Zn0.5625Cd0.4375Se/CdS on InP(001) by HSE06 + SOC -> conduction band offset Ec(CdS) − Ec(Zn0.5625Cd0.4375Se) -0.258 eV, valence band offset Ev(Zn0.5625Cd0.4375Se) − Ev(CdS) 0.573 eV, computed band gap of Zn0.5625Cd0.4375Se 1.776 eV, computed band gap of CdS 2.092 eV
CsDyMo2O8 (space group P2/c, #13), (100)-oriented surface, terminated by a half layer of Cs over O by r²SCAN -> surface relaxation Δz of the outer Cs atoms (relative to the slab center, outward positive) -0.43 Å
In2GaYN4 (space group Amm2, #38) by r2SCAN-L -> volume per atom 15.3 Å³ per atom
ScPdCdZn (space group F-43m, #216), keeping the ScPdAuZn lattice by r²SCAN -> nearest-neighbor distance averaged over all atoms 2.780 Å, average Cd-site bond length (8 nearest neighbors) 2.780 Å
Cu2SnF8 (space group C2/m) by r2SCAN+U -> magnitude of the Cu spin magnetic moment with spin-orbit coupling 0.80 μB
CdZn3Te4 (space group P-43m, #215), electron carriers by HSE06 + SOC -> Seebeck coefficient at 300 K and a carrier concentration of 1e+18 cm⁻³ -223 μV K⁻¹, Seebeck coefficient at 300 K and a carrier concentration of 1e+19 cm⁻³ -76 μV K⁻¹, Seebeck coefficient at 300 K and a carrier concentration of 1e+20 cm⁻³ -23 μV K⁻¹
Sc2PdSe (space group Cmcm) by r²SCAN -> colour parameter L* 66, color coordinate a* 5, b* (CIELAB color) 0.00, C* value in CIELAB color space 5
Y5Cu2In (space group I4/mcm, #140) by r²SCAN -> formation energy per atom -0.29 eV atom⁻¹